| Compound | Space group | Method | Result |
|---|---|---|---|
| α-tellurium dioxide | - | HSE | unit-cell volume (Z = 4) 181.4 Å³; volume per atom 15.12 Å³ |
| orthorhombic titanium tin oxide (Ti₂SnO₆) | C222, No. 21 | r²SCAN | unit-cell volume 376.8 Å³; number of atoms in the cell 18 |
| ZnO | P63/mmc | DFT-LDA | unit-cell volume (Z = 2) 51.37 Å³; volume per atom 12.84 Å³ |
| tetragonal Zn₂SSe | I4̄2d, No. 122 | AM05 | unit-cell volume 333.5 Å³; number of formula units Z 4 |
| orthorhombic tantalum hafnium vanadium nitride (TaHfV₂N₄) | Pmm2, No. 25 | r²SCAN+SOC | unit-cell volume (8 atoms) 80.07 Å³ |
| CdIn2Se4 | I-42m | HSE | unit-cell volume 411.7 Å³; number of formula units Z 2; volume per atom 29.41 Å³ |
| trigonal magnesium yttrium rhodium germanide (MgYRh₂Ge₂) | P3̄m1, No. 164 | DFT-LDA | unit-cell volume (Z = 1) 99.82 Å³; volume per atom 16.64 Å³ |
| triclinic lead beryllium tin telluride (Pb₁₁BeSn₄Te₁₆) | P1, No. 1 | HSEsol | unit-cell volume 1049 Å³; number of formula units Z 1 |
| hexagonal PdMg₅ intermetallic | P6̄2m, No. 189 | HSE | unit-cell volume 117.8 Å³; number of formula units Z 1; volume per atom 19.64 Å³ |
| hcp cadmium | - | GGA-PBEsol | unit-cell volume (2 atoms) 41.78 Å³; volume per atom 20.89 Å³ |
| monoclinic MoGeO₂ | C2/m, No. 12 | r²SCAN+rVV10 | unit-cell volume 92.65 Å³; number of formula units Z 2 |
| PbFCl-type SrFCl | - | PET-OMat-S (machine-learned potential) | unit-cell volume (6 atoms) 122.7 Å³ |